formula & symmetry & method & relative energy vs. I4/mmm ordering [meV/atom] \\
\hline
Yb4SiSe3 & Cmmm & PET-OMat-S (machine-learned potential) & 5.586 \\